Simulation summary

According to AM05, monoclinic Cs2BaCaZnSe4 in Cm has a mean electron mass of 0.30 electron masses.
According to r2SCAN+rVV10, triclinic C9H8INO2S in P-1 has a mean electron mass of 4.60 electron masses.